Computed values

Q: What does r²SCAN give for BeNiSi [#216]?
A: The theoretical density is 4.50 g/cm^3, the cohesive energy is 4.62 eV per atom and the N(EF) is 0.382 per eV per atom.

Q: What does GGA-PBE give for LaO2Rb [#194]?
A: The theoretical density is 5.28 g/cm^3, the energy relative to the most stable decomposition products is -84 meV/atom and the cohesive energy is 5.40 eV per atom.

Q: What does r²SCAN give for AsLaNi [#187]?
A: The theoretical density is 7.33 g/cm^3, the energy relative to the most stable decomposition products is 62 meV/atom, the cohesive energy is 4.98 eV per atom and the N(EF) is 0.44 per eV per atom.

Task: estimate the r²SCAN result for CoF6Ni [#148].
Answer: theoretical density 4.45 g/cm^3, energy relative to the most stable decomposition products 7 meV/atom and cohesive energy 3.88 eV per atom

Q: What does r²SCAN give for Ca2LiMg3 [#194]?
A: The theoretical density is 1.57 g/cm^3, the energy relative to the most stable decomposition products is 2 meV/atom, the cohesive energy is 1.92 eV per atom and the N(EF) is 0.63 per eV per atom.

Q: What does r²SCAN give for Cs2MnSe4 [#122]?
A: The theoretical density is 4.17 g/cm^3, the energy relative to the most stable decomposition products is 53 meV/atom and the cohesive energy is 3.06 eV per atom.

Task: estimate the r²SCAN result for ScMn6Sn6 [P6/mmm].
Answer: theoretical density 7.31 g/cm^3

Q: What does r2SCAN+U give for F7NbV [#146]?
A: The theoretical density is 3.85 g/cm^3.

Task: estimate the r²SCAN result for AlBaLiSb2 [#156].
Answer: theoretical density 4.56 g/cm^3 and cohesive energy 3.24 eV per atom

Task: estimate the r2SCAN+rVV10 result for F12Li2V5 [#147].
Answer: theoretical density 3.73 g/cm^3, energy relative to the most stable decomposition products 76 meV/atom and cohesive energy 5.04 eV per atom

Task: estimate the r2SCAN+rVV10 result for Cl6HfNa2 [#162].
Answer: theoretical density 3.11 g/cm^3, energy relative to the most stable decomposition products 12 meV/atom and cohesive energy 4.05 eV per atom

Task: estimate the GGA-PBE result for UZrN2 [R-3m].
Answer: theoretical density 11.20 g/cm^3, energy relative to the most stable decomposition products -33 meV/atom, cohesive energy 7.30 eV per atom and N(EF) 1.16 per eV per atom

Q: What does r²SCAN give for O6Os2Pb [#62]?
A: The theoretical density is 9.94 g/cm^3, the energy relative to the most stable decomposition products is 25 meV/atom and the cohesive energy is 5.20 eV per atom.

Task: estimate the GGA-PBE result for HfRhSn [P-62c].
Answer: theoretical density 11.65 g/cm^3, energy relative to the most stable decomposition products -97 meV/atom, cohesive energy 5.81 eV per atom and N(EF) 0.42 per eV per atom

Task: estimate the r2SCAN+rVV10 result for HO2SrV [#123].
Answer: theoretical density 5.09 g/cm^3 and cohesive energy 5.32 eV per atom

Task: estimate the r²SCAN result for La6MgSn [#225].
Answer: theoretical density 6.14 g/cm^3, energy relative to the most stable decomposition products 10 meV/atom, cohesive energy 3.87 eV per atom and N(EF) 1.13 per eV per atom

Task: estimate the r2SCAN+rVV10 result for O3Sb2 [#11].
Answer: theoretical density 5.44 g/cm^3 and cohesive energy 4.24 eV per atom
Measurements on O3Sb2 (phase not stated) find a cohesive energy of 4.14 eV per atom (heats of formation). Measurements on O3Sb2 (valentinite, Pccn) find a density of 5.67 g/cm³ (listed as specific gravity).

Q: What does r²SCAN give for Ta6Ni8Be15 [Fm-3m]?
A: The theoretical density is 9.35 g/cm^3, the energy relative to the most stable decomposition products is -72 meV/atom, the cohesive energy is 5.32 eV per atom and the N(EF) is 0.31 per eV per atom.

Task: estimate the rev-vdW-DF2 result for BrIMg [#160].
Answer: theoretical density 4.18 g/cm^3 and energy relative to the most stable decomposition products 22 meV/atom

Task: estimate the r²SCAN result for CsCl-type MnHg [Pm-3m].
Answer: theoretical density 11.62 g/cm^3, cohesive energy 1.80 eV per atom and N(EF) 0.458 per eV per atom

Q: What does r²SCAN give for rock-salt PSn?
A: The theoretical density is 5.80 g/cm^3, the cohesive energy is 3.32 eV per atom and the N(EF) is 0.31 per eV per atom.
Measurements on it find a density of 5.86 g/cm³ (NaCl type, high-pressure phase quenched to ambient, powder X-ray diffraction).

Task: estimate the GGA-PBE result for Fe3Co2Si3 [P63/mcm].
Answer: theoretical density 6.82 g/cm^3, energy relative to the most stable decomposition products 43 meV/atom, cohesive energy 5.22 eV per atom and N(EF) 0.70 per eV per atom

Q: What does r2SCAN+rVV10 give for C4Cl4 [P-1]?
A: The theoretical density is 1.97 g/cm^3, the energy relative to the most stable decomposition products is 421 meV/atom and the cohesive energy is 4.29 eV per atom.

Q: What does r2SCAN+D4 give for Li5I2Br3 [C2/m]?
A: The theoretical density is 3.82 g/cm^3 and the energy relative to the most stable decomposition products is 22 meV/atom.